Simulation summary

With r2SCAN+rVV10, we obtain for Ga₅N₄As (Imm2) a cell volume of 261.1 Å³ and a number of atoms in the cell of 20. With PBEsol, we obtain for Al₇Ni₃Pt₂Ir₂ (P4/mmm) a cell volume (14 atoms) of 181.5 Å³. Calculations on MoPt5 (P2/m) with r2SCAN yield a cell volume (Z = 1) of 91.57 Å³. With r2SCAN, we obtain for WC-type CrC (P-6m2) a cell volume of 16.36 Å³, a number of atoms in the cell of 2 and a volume per atom of 8.180 Å³. With r2SCAN, we obtain for B1 InN a cell volume (Z = 4) of 100.8 Å³. With r2SCAN, we obtain for Er2RhPdH (P4/mmm) a cell volume (5 atoms) of 83.05 Å³. With r2SCAN, we obtain for Gd8Ga7AlO24 (P-1) a cell volume of 444.8 Å³ and a number of formula units Z of 1. Calculations on AlAgSeTe (Cc) with r2SCAN+SOC yield a cell volume (Z = 4) of 440.9 Å³.